Compound & Functional & Remark & Result \\
\hline
vertical CdBr$_2$/InSe heterostructure of monolayers & r2SCAN+rVV10 with HSE06 band edges & this method failed a lab check: barrier for holes & barrier height for holes going from InSe to CdBr$_2$ 1.44 eV \\
vertical WS$_2$/ZrNCl heterostructure of monolayers & r2SCAN+rVV10 with HSE06 band edges & this method failed a lab check: barrier for holes & barrier height for holes going from ZrNCl to WS$_2$ -1.57 eV \\
vertical Mo$_x$W$_{1-x}$Se$_2$ (x = 0.25)/WSTe heterostructure of monolayers & r2SCAN+rVV10 with HSE06 band edges & this method failed a lab check: barrier for holes & barrier height for holes going from WSTe to Mo$_{0.25}$W$_{0.75}$Se$_2$ 0.652 eV \\
vertical Mo$_x$W$_{1-x}$Te$_2$ (x = 0.25)/HfS$_2$ heterostructure of monolayers & r2SCAN+rVV10 with HSE06 band edges & unreliable, as it has next to no gap; this method failed a lab check: barrier for holes & barrier height for holes going from HfS$_2$ to Mo$_{0.25}$W$_{0.75}$Te$_2$ -1.93 eV \\
vertical HfS$_3$/SnS heterostructure of monolayers & r2SCAN+rVV10 with HSE06 band edges & this method failed a lab check: barrier for holes & barrier height for holes going from SnS to HfS$_3$ 1.371 eV \\
CdCl2 on PtSTe & r2SCAN+rVV10 with HSE06 band edges & this method failed a lab check: barrier for holes & barrier height for holes going from PtSTe to CdCl$_2$ 3.97 eV \\